DFT results

When Fe1 Ni1 in Pm-3m, cubic is calculated with GGA-PBE, the volume of the conventional unit cell (Z = 1) is 23.21 Å³.
When tetragonal CsAuCl3 perovskite in I4/mmm is calculated with RPBE, the volume of the conventional unit cell (20 atoms) is 785.4 Å³ and the volume per atom is 39.27 Å³.
When Si2 Tc1 in P6_222, hexagonal is calculated with r²SCAN, the volume of the conventional unit cell (9 atoms) is 116.3 Å³.
We ran PBE+U on Cd2 O6 Sc1 V1 in Cmc2_1, orthorhombic and found that its volume of the conventional unit cell (40 atoms) is 546.4 Å³.